r2SCAN-L run on AgAuBr6 (space group P312) finished: cell volume V = 223.5 Å³, number of formula units Z = 1
r2SCAN+U run on Mn2SbO6P (space group Pnma) finished: cell volume V (40 atoms) = 524.4 Å³
r2SCAN run on Fe2PdGe (space group P4/mmm) finished: cell volume V (Z = 1) = 53.80 Å³
PET-MAD-S 1.6 (machine-learned potential) run on Ga3Al3P2Sb4 (space group P3m1) finished: cell volume V = 315.4 Å³, number of atoms in the cell = 12
PET-MAD-S 1.6 (machine-learned potential) run on C3Sn3Si2 (space group Cm) finished: cell volume V = 267.3 Å³, number of formula units Z = 2
PBEsol run on chalcopyrite CuInS2 (space group I-42d) finished: cell volume V = 332.2 Å³, number of formula units Z = 4
PET-OMat-S (machine-learned potential) run on Al5Mo (space group R32) finished: cell volume V (hexagonal axes, Z = 3) = 277.7 Å³, volume per atom = 15.43 Å³
rigid-ion Morse (force field) run on GeSi2O6 (space group C222) finished: cell volume V (18 atoms) = 268.0 Å³, volume per atom = 14.89 Å³
r2SCAN run on Ir2Te (space group P6_3/mmc) finished: cell volume V = 111.7 Å³, number of atoms in the cell = 6
r2SCAN+D4+SOC run on Cs3RbAu2P2 (space group Pm) finished: cell volume V = 269.5 Å³, number of atoms in the cell = 8, volume per atom = 33.69 Å³
PET-OMat-S (machine-learned potential) run on GaIn2P2As (space group P3m1) finished: cell volume V (Z = 2) = 307.2 Å³
HSEsol run on LiCdBN2 (space group I-4m2) finished: cell volume V (10 atoms) = 144.6 Å³
Stillinger-Weber (force field) run on Zn3SeTe2 (space group P3m1) finished: cell volume V = 158.9 Å³, number of formula units Z = 1
r2SCAN run on Ni2Cu7Be8Pb (space group P4/nmm) finished: cell volume V = 389.5 Å³, number of atoms in the cell = 36
PBEsol run on RuAl2B6 (space group R-3m) finished: cell volume V (hexagonal axes) = 228.1 Å³, number of formula units Z = 3
PET-OMAD-S (machine-learned potential) run on Cs2Rb2Br3I (space group Cmmm) finished: cell volume V = 729.3 Å³, number of formula units Z = 2, volume per atom = 45.58 Å³
PET-OMat-S (machine-learned potential) run on Y2Ga4ScAlN8 (space group Amm2) finished: cell volume V = 430.4 Å³, number of formula units Z = 2
r2SCAN+rVV10 run on CmPS3 (space group P21/c) finished: cell volume V = 445.2 Å³, number of atoms in the cell = 20
r2SCAN+U run on Li2Cr2B4O12H3 (space group P1) finished: cell volume V (23 atoms) = 194.6 Å³, volume per atom = 8.460 Å³
PBE run on NaB2F7 (space group P2_12_12) finished: cell volume V (Z = 2) = 316.0 Å³
HSEsol+SOC run on AlCuRh2 (space group Fm-3m) finished: cell volume V = 202.0 Å³, number of formula units Z = 4
PBEsol run on HgZnAg8Ba2 (space group P-6m2) finished: cell volume V = 263.0 Å³, number of formula units Z = 1
r2SCAN+rVV10 run on La6Sb3P2Te (space group C2/m) finished: cell volume V = 770.2 Å³, number of formula units Z = 2
r2SCAN run on Ti3Mn2NiSb3 (space group Imm2) finished: cell volume V (18 atoms) = 332.5 Å³
AM05 run on rutile CrO2 finished: cell volume V = 55.80 Å³, number of formula units Z = 2, volume per atom = 9.300 Å³
r2SCAN run on Ni2Ti2GeSi (space group P-4m2) finished: cell volume V = 86.88 Å³, number of formula units Z = 1
r2SCAN+D3(BJ) run on HfPt4S2Se8 (space group Cm) finished: cell volume V = 667.9 Å³, number of atoms in the cell = 30
r2SCAN run on D022 Ni3Nb finished: cell volume V (Z = 2) = 96.40 Å³, volume per atom = 12.05 Å³
CHGNet 0.3.0 (machine-learned potential) run on WVO5 (space group I4mm) finished: cell volume V (Z = 2) = 243.3 Å³
LDA run on WF4 (space group I4/mmm) finished: cell volume V (Z = 2) = 114.5 Å³
r2SCAN run on SrCd2YTe4 (space group P2/m) finished: cell volume V (Z = 1) = 257.5 Å³
HSE06 run on Hg2STe (space group P-4m2) finished: cell volume V = 122.3 Å³, number of formula units Z = 1